Co5Ru3P4 (Pm) | r2SCAN+rVV10 | cell volume (Z = 1) 135.5 Å³
monoclinic Se2 Te1 (C2, #5) | r2SCAN+D3(BJ) | volume of the unit cell (Z = 2) 174.0 Å³
tetragonal Mn1 O6 Pb2 Ti1 (P4/mmm, #123) | PET-OMat-S (machine-learned potential) | volume of the conventional unit cell 122.5 Å³ | number of formula units Z 1 | volume per atom 12.25 Å³
monoclinic Ag2 Ba1 S1 Si1 Te3 (Cm, #8) | r2SCAN | unit cell volume 485.9 Å³ | number of atoms in the cell 16 | volume per atom 30.37 Å³
orthorhombic Ga4 Nb1 Sc1 (F222, #22) | PBEsol | conventional cell volume 406.1 Å³ | number of atoms in the cell 24
cubic Cs2AgBiI6 | PBE | volume of the conventional unit cell (40 atoms) 1838 Å³ | volume per atom 45.95 Å³
monoclinic K1 O1 Tl1 (C2/m, #12) | MACE-MPA-0 (machine-learned potential) | volume of the conventional unit cell 292.3 Å³ | number of formula units Z 4
BaTcTeO6 (P2/c) | r2SCAN | unit-cell volume 281.9 Å³ | number of atoms in the cell 18 | volume per atom 15.66 Å³
vacancy-ordered double perovskite Cs2ZrBr6 | r2SCAN+rVV10 | unit cell volume (Z = 4) 1255 Å³
rhombohedral N2 Si1 Zn1 (R-3m, #166) | MACE-MPA-0 (machine-learned potential) | unit cell volume (hexagonal axes) 106.9 Å³ | number of atoms in the cell 12
4H-Si (P63/mmc) | MACE-MPA-0 (machine-learned potential) | unit cell volume 164.0 Å³ | number of atoms in the cell 8 | volume per atom 20.50 Å³
trigonal Ag2 S2 Sr1 (P-3m1, #164) | PBEsol | volume of the unit cell 106.3 Å³ | number of atoms in the cell 5
hexagonal Hf1 Sb1 (P6_3/mmc, #194) | r2SCAN | cell volume 99.36 Å³ | number of formula units Z 2
TiFe3Si2 (P-3m1) | r2SCAN | unit-cell volume 65.28 Å³ | number of formula units Z 1 | volume per atom 10.88 Å³
rhombohedral Au3 Pt2 (R-3m, #166) | PBEsol | unit cell volume (hexagonal axes) 241.7 Å³ | number of atoms in the cell 15
orthorhombic Ni1 Pt2 Y1 (Cmcm, #63) | r2SCAN | unit cell volume 271.4 Å³ | number of atoms in the cell 16
AgCu2Pt (I-4m2) | EAM (force field) | volume of the conventional unit cell (8 atoms) 108.6 Å³
hexagonal Br6 Cs2 Pd1 (P6_3mc, #186) | HSEsol | unit cell volume (18 atoms) 595.1 Å³
tetragonal B2 S4 Zn1 (I-4, #82) | r2SCAN | unit cell volume 219.8 Å³ | number of formula units Z 2 | volume per atom 15.70 Å³
trigonal Ba1 O8 Sc2 Si2 (P-3, #147) | SevenNet-l3i5 (machine-learned potential) | cell volume V 222.2 Å³ | number of formula units Z 1
tetragonal Cl3 Li1 Ra1 (P4/mbm, #127) | HSE06 | cell volume V 246.2 Å³ | number of formula units Z 2
Mg2SbAs3 (Cmc21) | PET-MAD-S 1.6+D3(BJ) (machine-learned potential) | cell volume 650.0 Å³ | number of atoms in the cell 24
Fe4RuRh3 (Cmmm) | r2SCAN | unit cell volume (16 atoms) 215.0 Å³
Sr2BiTaO6 (Amm2) | r2SCAN+rVV10 | unit cell volume 450.0 Å³ | number of atoms in the cell 20 | volume per atom 22.50 Å³